Computed values

DFT (r2SCAN) gives RuY (Pm3̄m) a volume of the unit cell of 39.00 Å³ and a number of atoms in the cell of 2. hybrid DFT (HSE06) gives NiMn₃Lu₂Si₄ (C222) (remark: doubtful) a volume of the unit cell (Z = 2) of 331.5 Å³ and a volume per atom of 16.57 Å³. DFT (PBE) gives ScAuSTe (R3m) a volume of the unit cell (hexagonal axes, Z = 3) of 333.9 Å³. DFT (LDA) gives boron subarsenide (B₆As) a volume of the unit cell (hexagonal axes) of 375.4 Å³, a number of formula units Z of 6 and a volume per atom of 8.938 Å³. hybrid DFT (HSE06) gives GaInN₂ (P3m1) a volume of the unit cell of 53.56 Å³ and a number of formula units Z of 1. r2SCAN+D3(BJ)-ATM gives Ag₂PdTi₃ (P4/mmm) a volume of the unit cell of 98.13 Å³ and a number of formula units Z of 1. DFT (PBEsol) gives bcc tungsten a volume of the unit cell (2 atoms) of 31.40 Å³. DFT (r2SCAN) gives defect stannite zinc gallium selenide (I4̄2m) a volume of the unit cell of 336.4 Å³ and a number of atoms in the cell of 14. DFT (r2SCAN) predicts that Rh₅Ga₃O₁₂ (R3) has a volume of the unit cell (hexagonal axes, 60 atoms) of 616.8 Å³ and a volume per atom of 10.28 Å³. r2SCAN+rVV10 gives BeZnMg₃Te₅ (P1) a volume of the unit cell (10 atoms) of 299.0 Å³ and a volume per atom of 29.90 Å³. hybrid DFT (HSE06) gives Cd7S3SeTe3 (R3m) a volume of the unit cell (hexagonal axes, 42 atoms) of 1260 Å³. HSE12s gives Ni₆TiSi₄ (P6̄m2) a volume of the unit cell of 126.7 Å³, a number of atoms in the cell of 11 and a volume per atom of 11.52 Å³. MACE-MPA-0 (machine-learned potential) gives AgTiZr (P4/nmm) a volume of the unit cell (Z = 2) of 115.9 Å³. DFT (r2SCAN) predicts that Rh₃Y₂Si₅ (C2/c) has a volume of the unit cell of 650.8 Å³ and a number of atoms in the cell of 40. r2SCAN+D3(BJ)-ATM gives BaSbAsBi (Cm) a volume of the unit cell (16 atoms) of 543.5 Å³. DFT (PBEsol) predicts that Sr₃Se₂Te (P3̄m1) has a volume of the unit cell (Z = 1) of 191.3 Å³.